Simulation summary

DFT (PBEsol) run on Ta6V6PdPt3 (space group R3) finished: unit cell volume (hexagonal axes, 48 atoms) = 731.4 Å³
r2SCAN+rVV10 run on Fe2CuAuP2 (space group Cm) finished: unit cell volume (144 atoms) = 1784 Å³